Simulation summary

ZnAg2SnTe4 (space group I-42m)
functional: MACE-MPA-0 (machine-learned potential)
formation energy from the elements: -0.25 eV per atom

V6RhGa (space group Pm-3)
functional: GGA-PBEsol
formation energy from the elements: -0.28 eV per atom

Ca2SF2 (space group P-3m1)
functional: r²SCAN
formation energy from the elements: -3.51 eV per atom

ZnGa2GeO6 (space group P-6m2)
functional: GGA-PBEsol
formation energy from the elements: -1.58 eV per atom

Mg2Pt9Ga (space group P4/mmm)
functional: r²SCAN
formation energy from the elements: -0.57 eV per atom

LiBeP (space group P-6m2)
functional: GGA-PBEsol
formation energy from the elements: 0.18 eV per atom

Ir3Ge4 (space group Pnma)
functional: r²SCAN
formation energy from the elements: -0.29 eV per atom

Ir2TaAl (space group I4/mmm)
functional: r²SCAN
formation energy from the elements: -0.84 eV per atom

La2CaAl (space group P4/mmm)
functional: MACE-MPA-0 (machine-learned potential)
formation energy from the elements: -0.15 eV per atom

HfZrCoCu (space group Amm2)
functional: r²SCAN
formation energy from the elements: -0.21 eV per atom

AcAmN2 (space group R-3m)
functional: r²SCAN
formation energy from the elements: -1.21 eV per atom

Sc12Co6Ru (space group Im-3)
functional: r²SCAN
formation energy from the elements: -0.14 eV per atom